Q: What does r²SCAN give for GaAg3Ba2 [Pmm2, orthorhombic]?
A: The cell volume is 175.9 Å³ and the number of formula units Z is 1.

Q: What does r2SCAN+rVV10 give for Tl2CsBr2Cl [I4/mmm, tetragonal]?
A: The cell volume (12 atoms) is 452.3 Å³.

Task: estimate the GGA-PBE result for MoNaK2F6 [Fm-3m, cubic].
Answer: cell volume (40 atoms) 646.8 Å³

Task: estimate the r2SCAN+U result for CrFe2LiO4 [C2, monoclinic].
Answer: cell volume (16 atoms) 150.2 Å³ and volume per atom 9.390 Å³